## Sc2Ni2PbBi (P-4m2)
DFT-r2SCAN results
formation energy: -0.58 eV atom⁻¹

## Ra2MgMoO6 (R-3m)
r2SCAN+rVV10 results
ρ: 7.72 g/cm³
energy relative to competing phases: 40 meV/atom
E_coh: 5.65 eV atom⁻¹